Compound & Space group & System & Theory & Remark & Result & expt. \\
\hline
CrRhGeO$_6$ & P4$_2$nm & - & r²SCAN+U & - & vibrational entropy (50 K) 2.7 J/(mol K); vibrational entropy (100 K) 18.9 J/(mol K); vibrational entropy (200 K) 72.0 J/(mol K); vibrational entropy (298 K) 126.0 J/(mol K); vibrational entropy (600 K) 253.8 J/(mol K); vibrational entropy (1000 K) 361.8 J/(mol K) & - \\
Ni$_3$In$_2$Se$_2$ & R-3m & - & DFT (r2SCAN) & - & energy above hull 27 meV/atom; cohesive energy 3.76 eV/atom; states at Fermi level 0.53 per eV per atom; unenhanced Sommerfeld coefficient 8.75 mJ/(mol K²); density 7.80 g/cm³ & - \\
U$_2$Rh$_3$Si$_5$ & Ibam & - & DFT (r2SCAN) & - & energy above hull 0.0 meV/atom; cohesive energy 5.90 eV/atom; states at Fermi level 0.62 per eV per atom; unenhanced Sommerfeld coefficient 14.6 mJ/(mol K²); density 9.27 g/cm³; formation energy with spin-orbit coupling -0.837 eV/atom & - \\
(100)-oriented Co$_2$NiAl surface & I-4m2 & film thickness 5.4 Å & PBEsol+DMFT & - & electronic heat capacity coefficient γ 57.20 mJ/(mol K²) & - \\
Na2MnGe2Se6 & I4/mcm & - & r²SCAN+rVV10 & - & isochoric heat capacity (50 K) 110 J/(mol K); isochoric heat capacity (100 K) 190 J/(mol K); isochoric heat capacity (200 K) 245 J/(mol K); isochoric heat capacity (298 K) 261 J/(mol K); isochoric heat capacity (600 K) 271 J/(mol K); isochoric heat capacity (1000 K) 273 J/(mol K) & - \\
Ti$_8$C$_2$N & C2/m & - & DFT (r2SCAN) & - & energy above hull 93 meV/atom; cohesive energy 5.94 eV/atom; states at Fermi level 0.66 per eV per atom; unenhanced Sommerfeld coefficient 17.1 mJ/(mol K²); density 4.58 g/cm³ & - \\
YTiN & P4/nmm & - & PBEsol+DMFT & - & electronic heat capacity coefficient γ 6.603 mJ/(mol K²) & - \\
Y$_4$Sc & I4/mmm & - & DFT (r2SCAN) & - & energy above hull 68 meV/atom; cohesive energy 4.03 eV/atom; states at Fermi level 0.98 per eV per atom; unenhanced Sommerfeld coefficient 11.60 mJ/(mol K²); density 4.20 g/cm³ & - \\
Ta2W2Nb & I4mm & - & PBEsol+DMFT & - & electronic heat capacity coefficient γ 10.635 mJ/(mol K²) & - \\
LaYCu$_4$ & Immm & - & DFT (r2SCAN) & - & energy above hull 11 meV/atom; cohesive energy 4.15 eV/atom; states at Fermi level 0.53 per eV per atom; unenhanced Sommerfeld coefficient 7.56 mJ/(mol K²); density 6.88 g/cm³ & - \\
CuGa$_2$ with silver occupying 3 out of 7 copper sites and aluminum occupying 6 out of 14 gallium sites & - & - & DFT (r2SCAN) & it fails the test of stability & volume change on forming from the elements -0.821 %; heat of formation -0.0278 eV/atom; energy above competing phases 0.068 eV/atom & - \\
HfCo$_2$Zn & P4/mmm & - & DFT (r2SCAN) & - & energy above hull 15 meV/atom; cohesive energy 4.55 eV/atom; states at Fermi level 0.28 per eV per atom; unenhanced Sommerfeld coefficient 2.64 mJ/(mol K²); density 10.88 g/cm³; formation energy with spin-orbit coupling -0.238 eV/atom & - \\
monazite-type CaSeO4 & P21/c & - & r²SCAN+rVV10, harmonic, at constant volume & - & harmonic heat capacity at 298 K by r2SCAN 109.8 J/(mol K) & - \\
ordered Ta$_{0.5}$Nb$_{0.5}$W & Fm-3m & - & PET-OMAD-S (machine-learned potential) & - & lowest optical phonon at the zone centre (negative if imaginary) 134.7 cm⁻¹; mean linear thermal expansion coefficient at 300 K 6.478 10⁻⁶/K; mean Grüneisen parameter at 300 K 1.824; heat capacity at constant pressure at 300 K 48.14 J/(mol K); entropy at 298.15 K 70.32 J/(mol K) & - \\
B13C2 & R-3m & - & DFT (r2SCAN) & - & energy above hull 0.0 meV/atom; cohesive energy 6.47 eV/atom; states at Fermi level 0.22 per eV per atom; unenhanced Sommerfeld coefficient 7.8 mJ/(mol K²); density 2.46 g/cm³ & B6.5C (alloy, R-3m): density = 2.44 g/cm³ (X-ray) \\
Ca2MnAs2 & Cmc21 & - & DFT (r2SCAN) & - & vibrational entropy (50 K) 16.0 J/(mol K); vibrational entropy (100 K) 56.5 J/(mol K); vibrational entropy (200 K) 125.0 J/(mol K); vibrational entropy (298 K) 170.5 J/(mol K); vibrational entropy (600 K) 255.5 J/(mol K); vibrational entropy (1000 K) 318.5 J/(mol K) & - \\
Pt$_2$AgZn & P4/mmm & - & DFT (r2SCAN) & - & energy above hull 18 meV/atom; cohesive energy 4.26 eV/atom; states at Fermi level 0.30 per eV per atom; unenhanced Sommerfeld coefficient 2.88 mJ/(mol K²); density 15.43 g/cm³; formation energy with spin-orbit coupling -0.308 eV/atom & - \\
Ba$_2$SnTaO$_6$ & I4/m & - & DFT (r2SCAN) & - & energy above hull 136 meV/atom; cohesive energy 6.01 eV/atom; states at Fermi level 0.21 per eV per atom; unenhanced Sommerfeld coefficient 4.9 mJ/(mol K²); density 7.46 g/cm³; formation energy with spin-orbit coupling -2.773 eV/atom & - \\
Cm$_3$Ta$_2$N$_6$ & I4/mmm & - & DFT (r2SCAN) & - & energy above hull 11 meV/atom; cohesive energy 6.59 eV/atom; states at Fermi level 0.10 per eV per atom; unenhanced Sommerfeld coefficient 0.29 ×10⁻⁴ k_B/K per atom; density 12.54 g/cm³; net moment 0.00 μB per formula unit & - \\
Pt2NiIn & I4/mmm & - & DFT (r2SCAN) & - & energy above hull 45 meV/atom; cohesive energy 4.96 eV/atom; states at Fermi level 0.54 per eV per atom; unenhanced Sommerfeld coefficient 5.04 mJ/(mol K²); density 15.34 g/cm³; formation energy with spin-orbit coupling -0.332 eV/atom & - \\
IrRh & P-6m2 & - & DFT (PBEsol) & - & lowest optical phonon at the zone centre (negative if imaginary) 148.4 cm⁻¹; mean linear thermal expansion coefficient at 300 K 6.839 10⁻⁶/K; thermal expansion coefficient across the c axis at 300 K 6.351 10⁻⁶/K; thermal expansion coefficient along the c axis at 300 K 7.816 10⁻⁶/K; mean Grüneisen parameter at 300 K 2.372; heat capacity at constant pressure at 300 K 50.02 J/(mol K) & - \\
Y$_2$InAlC & P4/mmm & - & DFT (r2SCAN) & - & energy above hull 60 meV/atom; cohesive energy 4.90 eV/atom; states at Fermi level 0.22 per eV per atom; unenhanced Sommerfeld coefficient 2.55 mJ/(mol K²); density 5.42 g/cm³ & - \\
AuInTe$_2$ & P3m1 & - & r²SCAN+rVV10 & - & energy above hull 68 meV/atom; cohesive energy 3.08 eV/atom; states at Fermi level 0.18 per eV per atom; unenhanced Sommerfeld coefficient 1.72 mJ/(mol K²); density 7.27 g/cm³; formation energy with spin-orbit coupling -0.202 eV/atom & - \\
CoNiCu3 & Imm2 & at 20 GPa & PBEsol+DMFT & - & electronic heat capacity coefficient γ 41.110 mJ/(mol K²) & - \\